Computed values

crystal	space group	functional	result
Er₅GeS₅	C2/m	r2SCAN	conventional cell volume 505.8 Å³; number of atoms in the cell 22
BaCdCu2Zn	I-4m2	r2SCAN	cell volume (10 atoms) 216.9 Å³
Pb₂TmNa	I4/mmm	r2SCAN	volume of the conventional unit cell 214.0 Å³; number of atoms in the cell 8
Hf6CN3	Pm	r2SCAN	volume of the unit cell (Z = 1) 140.8 Å³
Sr₃AsClBr₂	P4/mmm	HSEsol	unit cell volume 230.9 Å³; number of atoms in the cell 7
SnZrS₄	P2/m	MACE-MPA-0+D3(BJ) (machine-learned potential)	volume of the conventional unit cell (6 atoms) 134.7 Å³
PtCoTi₄	P4/mmm	MACE-MPA-0 (machine-learned potential)	cell volume V 91.00 Å³; number of formula units Z 1
ZnAl2S4	Fd-3m	HSE06	unit cell volume (56 atoms) 1006 Å³
Au₃YO₆	P2₁/c	r2SCAN	unit cell volume 524.4 Å³; number of formula units Z 4; volume per atom 13.11 Å³
Nb₂Si₃C₅	R3m	revPBE	unit cell volume (hexagonal axes, 30 atoms) 368.0 Å³
TiPtS2Se2	Pm	MACE-MPA-0+D3(BJ) (machine-learned potential)	volume of the conventional unit cell 242.3 Å³; number of formula units Z 2
K4LiBO4	I222	PBE	conventional cell volume 301.8 Å³; number of atoms in the cell 20; volume per atom 15.09 Å³
La4RhCu3	Pmm2	HSEsol	unit cell volume 194.2 Å³; number of atoms in the cell 8; volume per atom 24.27 Å³
InIrSm	P6̄2m	r2SCAN	cell volume V 197.3 Å³; number of formula units Z 3; volume per atom 21.92 Å³
Co2SiO4	Pnma	B3LYP	unit cell volume (Z = 4) 304.1 Å³
rock-salt PbSe	Fm3̄m	GFN1-xTB (tight binding)	volume of the unit cell (8 atoms) 208.3 Å³; volume per atom 26.04 Å³
Np₂Cs₅F₁₂	C2/m	r2SCAN	unit cell volume 834.9 Å³; number of formula units Z 2
Li2Al2SeS3	C2	MACE-MPA-0 (machine-learned potential)	cell volume 335.7 Å³; number of formula units Z 2
Ta6W5Al	Immm	r²SCAN+rVV10	unit cell volume 400.2 Å³; number of atoms in the cell 24
NbTa₅C₃Se₆	Cm	r²SCAN+D3(BJ)	unit cell volume 518.7 Å³; number of atoms in the cell 30
ordered In₀.₆Ga₀.₄P	Imm2	r2SCAN	cell volume V 468.5 Å³; number of atoms in the cell 20
ScC	Pmmn	r2SCAN	unit cell volume (Z = 4) 100.0 Å³; volume per atom 12.50 Å³
Y2Pd4Au3	C2/m	r2SCAN	cell volume V 333.2 Å³; number of atoms in the cell 18
Cu2PtRuO5	Pm	r2SCAN	unit-cell volume (Z = 6) 615.6 Å³